DFT results

We ran GGA-PBEsol on tetragonal ZnHgS2 [#115] and found that its calculated energy band gap is 0.48 eV. When Nb6C3Te5 [P31m] is calculated with GGA-PBE, the enthalpy of formation is -0.49 eV atom⁻¹. When triclinic Li2NbS3 [#2] is calculated with G0W0@r2SCAN (with r2SCAN's spin-orbit coupling added), the calculated smallest direct gap from G0W0 with spin-orbit coupling is 1.10 eV and the calculated G₀W₀+SOC gap difference E_g(direct) − E_g(fundamental) is 0.10 eV. When RbGaBr4 [I41/a] is calculated with HSE, the calculated energy band gap is 4.50 eV. When a sheet of Pt3S3Te2Se (+2% biaxial strain in its plane) is calculated with LDA, the calculated energy band gap is 1.05 eV. When Li2TaNbO6 [R-3] is calculated with SevenNet-0 (machine-learned potential), the lowest ω_opt(Γ) (< 0 if imaginary) is -105.9 1/cm. When triclinic Ba2P2PoS5 [#2] is calculated with HSE, the calculated min. direct gap is 2.33 eV. When cubic GeF3 [#225] is calculated with HSE, the enthalpy of formation is -2.35 eV atom⁻¹.